ZnSc2O4 [Fd-3m], Li on Zn's site, in the growth that favours it most
functional: r2SCAN with HSE06 band edges
midgap formation energy: 0.26 eV

HgCd2Te2Se [Cmc2_1], In substituting for Cd, optimal growth conditions for forming the defect
functional: r2SCAN+rVV10 with HSE06 band edges
midgap formation energy: -0.17 eV

CdGaON [Pca2_1], C substituting for O, assuming phase equilibrium with the bulk decomposition products
functional: r2SCAN with HSE06 band edges
remark: further charges may be stable
midgap formation energy: 3.24 eV

AgHg2AlTe4 [I-42m], Hg vacancy, in the growth that favours it most
functional: r2SCAN+rVV10 with HSE06 band edges
midgap formation energy: 0.78 eV

ZnAl2O4 spinel, Si substituting for Al, optimal growth conditions for forming the defect
functional: r2SCAN with HSE06 band edges
midgap formation energy: 0.16 eV

Cu2CdSnSe3S [Cm], Se on S's site, in the growth that favours it most
functional: r2SCAN with HSE06 band edges
midgap formation energy: -0.06 eV

Rb2Pt(CN)4 [Imma], interstitial Rb, in equilibrium with the phases into which the crystal would decompose
functional: r2SCAN with HSE06 band edges
remark: further charges may be stable
midgap formation energy: -1.37 eV

Rb2ThF6 [P-62m], H interstitial, optimal growth conditions for forming the defect
functional: r2SCAN with HSE06 band edges
midgap formation energy: 1.11 eV

As2Se2S [C2/m], S vacancy, in the growth that favours it most
functional: r2SCAN+rVV10 with HSE06 band edges
remark: further charges may be stable; From another starting structure this defect rearranged the whole cell, so a lower form exists, its energies are upper limits, and its levels may be wrong
midgap formation energy: 0.66 eV

cubic ZnS, Sb substituting for S, optimal growth conditions for forming the defect
functional: r2SCAN with HSE06 band edges
midgap formation energy: 1.70 eV

Mg2CdZnO4 [I-42m], Zn vacancy defect, optimal growth conditions for forming the defect
functional: r2SCAN with HSE06 band edges
remark: further charges may be stable
midgap formation energy: 4.38 eV

Sr3P4 [Fdd2], O substituting for P, Wyckoff site 16b, x = 0.09, y = 0.17, z = 0.99, growth conditions minimizing the defect formation energy
functional: r2SCAN+rVV10 with HSE06 band edges
remark: further charges may be stable
midgap formation energy: 1.86 eV